We ran r2SCAN+rVV10 shifted to the HSE06 gap on As2Se2S (space group C2/m) and found that its calculated optical absorption onset relative to E<sub>g</sub> is 0.19 eV, its optical absorption edge at 10 μm⁻¹ (direct transitions only) is 1.74 eV, its linear absorption coefficient (direct transitions, 589 nm) is 24 per μm and its ideal solar conversion efficiency of a 0.5 micron thick PV cell without phonon-assisted absorption is 26.6 %.
When CdCu<sub>2</sub>SiSe<sub>4</sub> (space group Pmn2<sub>1</sub>) (at 300 K) is calculated with r2SCAN meta-GGA, the frequency below which phonons contribute 50% of κ<sub>L</sub> is 27 cm⁻¹ and the frequency below which phonons contribute 90% of κ<sub>L</sub> is 53 cm⁻¹.
When Al<sub>9</sub>Ir<sub>3</sub>Sr<sub>2</sub> (space group C2/c) is calculated with r2SCAN meta-GGA, the ΔH<sub>f</sub> is -0.73 eV/atom.
We ran r2SCAN meta-GGA on Zn<sub>6</sub>Au<sub>2</sub>CuNb<sub>3</sub> (space group Cmmm) and found that its calculated density is 10.22 g cm⁻³, its average nearest-neighbor distance ⟨d<sub>NN</sub>⟩ is 2.700 Å, its lattice parameter a is 3.997 Å, its lattice constant b is 12.13 Å, its cell length c is 7.559 Å and its average distance d<sub>avg</sub> from Cu to the 12 nearest atoms is 2.715 Å.
When Ag<sub>4</sub>Rh (space group I4/m) (+2.4% uniaxial strain along [001]) is calculated with HSE06 hybrid DFT, the average volume per atom is 16.8 Å^3/atom.
When the point defect Zn<sub>Sr</sub> in ZnSr<sub>2</sub>Si<sub>2</sub>O<sub>7</sub> (space group P-42<sub>1</sub>m) is calculated with r2SCAN with HSE06 band edges, the N<sub>unpaired</sub> (q = +1) is 1, the N<sub>unpaired</sub> (q = 0) is 0.00, the N<sub>unpaired</sub> (q = -1) is 1 and the N<sub>unpaired</sub> (q = -2) is 0.00.
When a randomly mixed alloy of Cu<sub>2</sub>Hg<sub>0.25</sub>Mn<sub>0.75</sub>SiSe<sub>4</sub> (space group Pmn2<sub>1</sub>) is calculated with r2SCAN meta-GGA, the avg. NN spacing (Hg–Se) is 2.67 Å and the avg. NN spacing (Mn–Se) is 2.55 Å.
When Na4Ti5O12 (space group C2/m) is calculated with r2SCAN meta-GGA, the total magnetic moment per atom is 0.00 μB per atom.
When Ga<sub>2</sub>CuRh<sub>2</sub>MnTi<sub>2</sub> (space group P-4m2) is calculated with r2SCAN meta-GGA, the average volume per atom is 13.4 Å^3/atom.
When BaO (space group P6<sub>3</sub>mc) is calculated with GGA-PBEsol, the ΔH<sub>f</sub> is -2.52 eV/atom. In experiments on BaO (cubic, Fm-3m), the formation enthalpy is -2.892 eV/atom (293 K).
When ZnO is calculated with r2SCAN meta-GGA, the binding energy E<sub>b</sub> of the Frohlich hole polaron is 139 meV and the electron Fröhlich polaron binding energy is 51 meV.
When Sc<sub>4</sub>AsSb<sub>2</sub>Bi (space group P2/m) (at 1 GPa) is calculated with r2SCAN meta-GGA, the electronic density of states near the Fermi level (within about 0.2 eV) is 0.142 states/eV per atom.
When the Sn<sub>Si</sub>-Fe<sub>i</sub> associate in Si is calculated with HSE06 hybrid DFT, the transition level ε(0/1+) measured from the VBM is 0.86 eV and the transition level ε(0/1+) measured down from the CBM is 0.28 eV.
We ran r2SCAN+rVV10 on Hg<sub>6</sub>As<sub>2</sub>IBr<sub>2</sub> (space group P-1) and found that its shortest Hg–As bond length is 2.48 Å, its shortest Hg–Br bond length is 2.53 Å and its shortest Hg–I bond length is 3.08 Å.
When MnF<sub>4</sub> (space group C2/c) is calculated with HSE06 hybrid DFT, the calculated E<sub>g</sub> is 3.55 eV.
We ran r2SCAN+D3(BJ)-ATM on Ba3TaNbO8 (space group R3m) and found that its average volume per atom is 17.3 Å^3/atom.
When the point defect Cr<sub>i</sub> in monoclinic ZrO<sub>2</sub> is calculated with r2SCAN with HSE06 band edges (remark: further charges may be stable), the N<sub>unpaired</sub> (q = +5) is 1, the N<sub>unpaired</sub> (q = +4) is 2, the N<sub>unpaired</sub> (q = +3) is 3, the N<sub>unpaired</sub> (q = +2) is 4 and the N<sub>unpaired</sub> (q = +1) is 3.
We ran r2SCAN+rVV10 on C<sub>5</sub>H<sub>5</sub>AgO<sub>4</sub> (space group P2<sub>1</sub>) and found that its shortest H–C bond length is 1.09 Å, its shortest C–O bond length is 1.21 Å and its shortest Ag–O bond length is 2.19 Å.
When LaYRu4P4 (space group P4/mmm) is calculated with r2SCAN meta-GGA, the CIELAB lightness is 72, the CIELAB red-green coordinate a* is -1, the b* is 0.00 and the C*<sub>ab</sub> is 1.
When IrPd<sub>2</sub>Se<sub>2</sub> (space group Ibam) is calculated with r2SCAN meta-GGA, the ρλ product along the least favorable axis is 25.3 ×10⁻¹⁶ Ω m².
We ran r2SCAN+rVV10 on CaCoSb2 (space group P4/nmm) and found that its total magnetic moment per atom is 0.25 μB per atom.
When Bi<sub>4</sub>In<sub>2</sub>CaBa<sub>2</sub> (space group C2/m) is calculated with r2SCAN+rVV10, the CIELAB lightness is 72, the CIELAB red-green coordinate a* is 1, the b* is -5 and the C*<sub>ab</sub> is 5.
When Sn<sub>2</sub>SiSe<sub>3</sub>S (space group Cm) (Cm order with 33% unlike pairs) is calculated with GGA-PBEsol, the energy relative to the Cm ordering with 56% unlike pairs is -6.230 meV atom⁻¹.
We ran GGA-PBEsol on PdBaGe<sub>3</sub> (space group I4mm) (-3% uniaxial strain along [110]) and found that its electronic density of states near the Fermi level (within about 0.2 eV) is 0.363 states/eV per atom, its E(ε) − E(0) is 5.868 meV atom⁻¹ and its uniaxial stress (tension positive) is -3.055 GPa.
We ran r2SCAN+SOC on Sn<sub>2</sub>TiY<sub>3</sub>N<sub>2</sub> (space group P3m1) and found that its calculated E<sub>g</sub> is 0.00 eV.
We ran r2SCAN meta-GGA on NiTi<sub>3</sub>Zr<sub>3</sub>As<sub>2</sub> (space group P-62m) and found that its density of states at the Fermi energy is 0.75 per eV per atom.
We ran r2SCAN+rVV10 on KHg(CN)2I (space group Cmcm) and found that its RMS atomic displacement (K, a axis, 298 K) is 0.168 Å, its root-mean-square displacement of potassium atoms along b at 298 K is 0.197 Å, its u<sub>rms</sub>,∥c(K, 298 K) is 0.222 Å, its RMS atomic displacement (Hg, a axis, 298 K) is 0.195 Å, its root-mean-square displacement of mercury atoms along b at 298 K is 0.171 Å and its u<sub>rms</sub>,∥c(Hg, 298 K) is 0.184 Å.
When AlIn<sub>2</sub>P<sub>3</sub> (space group I-4m2) is calculated with r2SCAN meta-GGA, the Pugh's ratio B/G is 1.93, the P-wave velocity V<sub>P</sub> is 5.61 km s⁻¹, the shear wave velocity is 3.10 km s⁻¹, the average sound velocity is 3.46 km s⁻¹, the θ<sub>D</sub> is 357 K and the minimal lattice thermal conductivity (k<sub>min</sub>) is 0.79 W/mK.
We ran MACE-MPA-0 (machine-learned potential) on CuRuNb (space group I4mm) and found that its average volume per atom is 14.9 Å^3/atom.
We ran rVV10 on TiHf<sub>2</sub>Se<sub>3</sub>Te<sub>3</sub> (space group P3m1) (+3% uniaxial strain along [11-20]) and found that its lowest zone-center optical phonon frequency (negative if imaginary) is 17.72 cm⁻¹.
We ran r2SCAN with HSE06 band edges on the point defect Ho<sub>Sr</sub> in Mg<sub>2</sub>SrS<sub>3</sub> (space group P-3m1) (remark: further charges may be stable; 4f levels left out) and found that its transition level ε(0/1+) measured from the VBM is 3.04 eV and its transition level ε(0/1+) measured down from the CBM is 0.49 eV.
When InAg<sub>2</sub>Ca<sub>5</sub> (space group I4/mcm) is calculated with r2SCAN meta-GGA, the average volume per atom is 30.4 Å^3/atom.